zinc titanium oxide (Zn<sub>2</sub>Ti<sub>3</sub>O<sub>8</sub>) (C2/m, No. 12), valence-band holes / r2SCAN + SOC / Seebeck coefficient at room temperature and a carrier concentration of 1e+18 cm⁻³: 689 uV/K / Seebeck coefficient at room temperature and a carrier concentration of 1e+19 cm⁻³: 492 uV/K / Seebeck coefficient at room temperature and a carrier concentration of 1e+20 cm⁻³: 300 uV/K / Seebeck coefficient at room temperature and a carrier concentration of 1e+21 cm⁻³: 138 uV/K
strontium scandium chromium oxide (Sr<sub>3</sub>ScCrO<sub>6</sub>) (R-3c, No. 167), T = 300 K / r2SCAN+U / phonon thermal conductivity along the a axis: 5.5 W/(m·K) / κ<sub>L</sub>,b: 5.5 W/(m·K) / κ<sub>ph</sub> ∥ c: 13 W/(m·K)
Mg<sub>2</sub>Ge<sub>3</sub>O<sub>8</sub> (C2/m, No. 12) / G0W0 with the Bethe-Salpeter equation (from r2SCAN) (remark: estimated for the indirect exciton, with the direct one at 6.23 eV) / calculated optical band gap (G0W0-BSE): 5.95 eV
C7H6AgF3N2O2 (P-1) / r2SCAN+rVV10 / electron effective mass m*: 4.90 m_0
Ga<sub>4</sub>AsP<sub>3</sub> (P-43m, No. 215), europium substitutional on gallium / r2SCAN with HSE06 band edges / ZPL of the conduction-band-to-defect transition (initial charge state 0): 1.01 eV / Franck–Condon shift for electron capture at charge 0: 0.11 eV / mean phonon energy of the q → q − 1 electron-capture transition with q = 0: 22 meV / classical electron capture barrier ΔE<sub>b</sub> (initial charge 0): 1.89 eV / free-to-bound emission peak (radiative electron capture, initial q = 0): 0.90 eV / emission linewidth at room temperature for electron capture by the 0 charge state: 0.18 eV
orthorhombic Ta<sub>2</sub>ZnO<sub>6</sub>, valence-band holes / HSE06 + SOC / Seebeck coefficient at 600 K and a carrier concentration of 1e+18 cm⁻³: 790 uV/K / Seebeck coefficient at 600 K and a carrier concentration of 1e+19 cm⁻³: 592 uV/K / Seebeck coefficient at 600 K and a carrier concentration of 1e+20 cm⁻³: 394 uV/K / Seebeck coefficient at 600 K and a carrier concentration of 1e+21 cm⁻³: 203 uV/K
lithium nitride (LiN<sub>3</sub>) (C2/m, No. 12) / r2SCAN / mean atomic volume: 10.7 A^3/atom
gold germanide (AuGe<sub>2</sub>) (C2/c, No. 15) / r2SCAN (remark: metallic, and in good metals electrons carry most of the heat) / κ<sub>e</sub> at room temperature (Wiedemann–Franz, PBEsol): 45 W/(m·K) / bulk-to-shear modulus ratio: 4.36 / longitudinal elastic wave velocity (v<sub>l</sub>): 3.28 km/s / shear-wave speed c<sub>s</sub>: 1.38 km/s / mean acoustic wave velocity: 1.56 km/s / Θ<sub>D</sub>: 164 K / minimum lattice contribution to the thermal conductivity: 0.42 W/(m·K)
BaPt2O6 (P-31m) / r2SCAN / 11 component of the elastic stiffness tensor in Voigt notation: 182 GPa / 12 component of the elastic stiffness tensor in Voigt notation: 109 GPa / 13 component of the elastic stiffness tensor in Voigt notation: 60.1 GPa / 33 component of the elastic stiffness tensor in Voigt notation: 106 GPa / 44 component of the elastic stiffness tensor in Voigt notation: 33.2 GPa / 15 component of the elastic stiffness tensor in Voigt notation: 13.0 GPa
Ba<sub>2</sub>GeSb<sub>4</sub>S<sub>10</sub> (P4<sub>2</sub>/mbc, No. 135), vacancy on the sulfur sublattice, on the 16i (0.02, 0.32, 0.13) site / HSE06 (remark: further charges may be stable) / (0/+2) charge transition level above the VBM: 0.65 eV / (0/+2) charge transition level below the CBM: 1.20 eV
YPt<sub>2</sub>In intermetallic (P6<sub>3</sub>/mmc, No. 194), (10-12) face / r2SCAN / vacuum work function: 3.80 eV
Ti<sub>3</sub>Al intermetallic (Pmmn, No. 59) / HSE06 / density of states within about 0.2 eV of the Fermi energy: 0.465 states/eV per atom
LiCl (100) [Fm-3m] on NaF (100) [Fm-3m] / r2SCAN+rVV10 / work of separation per unit area: 0.272 J/m² / minimum distance across the interface d<sub>min</sub>: 1.87 Å / interface dipole: 0.964 eV
rutile (TiO<sub>2</sub>), gallium-gallium pair (Ga<sub>Ti</sub>–Ga<sub>Ti</sub>) / HSE06 (remark: sensitive to the host's soft mode; Ga_Ti–Ga_Ti can rearrange into a lower defect) / pair binding energy (Fermi level at the host's own trapped hole's level, positive if bound): 0.16 eV / pair binding energy (E<sub>F</sub> at midgap, positive if bound): 0.14 eV / pair binding energy (Fermi level at the host's own trapped electron's level, positive if bound): 0.14 eV / pair binding energy (neutral pair from neutral constituents, positive if bound): 0.29 eV
barium hafnium oxide (BaHf<sub>2</sub>O<sub>5</sub>) (C2/m, No. 12) / r2SCAN / bulk-to-shear modulus ratio: 2.17 / longitudinal elastic wave velocity (v<sub>l</sub>): 5.15 km/s / shear-wave speed c<sub>s</sub>: 2.75 km/s / mean acoustic wave velocity: 3.07 km/s / Θ<sub>D</sub>: 372 K / minimum lattice contribution to the thermal conductivity: 0.98 W/(m·K)
palladium sulfide (Pd<sub>3</sub>S) (Cmcm, No. 63), ε<sub>biax</sub> = +2% in the (010) plane, all other strains zero / HSE06 / calculated electronic band gap: 0.00 eV